First-principles data

| Formula | Space group | Method | Reflectance (450 nm) [%] | Reflectance (550 nm) [%] | Reflectance (633 nm) [%] | Reflectance (650 nm) [%] |
|---|---|---|---|---|---|---|
| vanadium | Im-3m, No. 229 | DFT-r2SCAN | 50 | 53 | 49 | 49 |
| Y6Zn2Bi | Immm | DFT-r2SCAN | 46 | 50 | 52 | 53 |
| Mn2PuGdAs2O2 | P4mm, No. 99 | DFT-r2SCAN | 33 | 36 | 35 | 34 |
| Bi3Ga3Zr10 | P-62m, No. 189 | DFT-r2SCAN | 45 | 53 | 52 | 52 |
| GaRh4TiMg2 | P4/mmm, No. 123 | DFT-r2SCAN | 53 | 50 | 51 | 51 |
| PtIr2Rh9 | P4/mmm, No. 123 | DFT-r2SCAN | 77 | 81 | 82 | 82 |
| Ca6IrAg5 | Cmmm | DFT-r2SCAN | 55 | 61 | 63 | 64 |
| GaIn2 | I4/mcm, No. 140 | DFT-r2SCAN | 88 | 88 | 88 | 88 |
| Co3TaSc2 | Cmmm, No. 65 | DFT-r2SCAN | 53 | 49 | 45 | 45 |
| Nb2VIr9 | P4/mmm | DFT-r2SCAN | 64 | 64 | 64 | 64 |
| Mg5Au4In | P4/mmm | DFT-r2SCAN | 85 | 87 | 89 | 89 |
| Zr6PdCl15 | Im-3m, No. 229 | r²SCAN+rVV10 | 24 | 16 | 14 | 16 |